Calculated properties

compound	symmetry	functional	permittivity at 633 nm (ε1)	permittivity at 633 nm (ε2)
Ni2BaGe2	I4/mmm	r2SCAN	-4.8	9.0